{"compound": "RhSi4", "space_group": "No. 152", "method": "r²SCAN", "mean interband ε2 from 800 to 2500 nm": 23}